Simulation summary

crystal & space group & theory & plasma frequency [eV] & rms Fermi velocity [×10⁵ m/s] & resistivity times mean free path [×10⁻¹⁶ Ω m²] & lowest plasma frequency [eV] & highest plasma frequency [eV] & resistivity times mean free path along best axis [×10⁻¹⁶ Ω m²] \\
\hline
Sc4RhPd2Ag & R-3m & r2SCAN meta-GGA & 5.11 & 5.80 & 11.5 & 4.98 & 5.17 & 11.3 \\